## Ga2 Rh1 Zr2 in P4/mbm, no. 127
r2SCAN results
density of states at the Fermi energy: 0.51 per eV per atom